crystal	symmetry	theory	result
cubic Ca-Ag-Al compound Ca<sub>12</sub>Ag<sub>6</sub>Al	No. 204	DFT (r2SCAN)	field gradient Vzz (Al) 0.00 ×10²¹ V/m²
Nb3MoRu2	Cmmm	DFT (r2SCAN)	field gradient Vzz (Mo) -8.24 ×10²¹ V/m²; field gradient's asymmetry (Mo) 0.06; quadrupole coupling size (Mo) 4.38 MHz; highest NQR line (Mo) 1.31 MHz; field gradient Vzz (Ru) 4.26 ×10²¹ V/m²; field gradient's asymmetry (Ru) 0.07
orthorhombic V-Mo compound VMo<sub>5</sub>	No. 65	DFT (r2SCAN)	field gradient Vzz (V) -0.19 ×10²¹ V/m²; field gradient's asymmetry (V) 0.19; quadrupole coupling size (V) 0.239 MHz; highest NQR line (V) 0.051 MHz
rhombohedral Sr-Au-Bi compound Sr<sub>3</sub>Au<sub>8</sub>Bi	No. 160	DFT (r2SCAN)	field gradient Vzz (Bi) 2.97 ×10²¹ V/m²; field gradient's asymmetry (Bi) 0.00; quadrupole coupling size (Bi) 30.3 MHz; highest NQR line (Bi) 5.04 MHz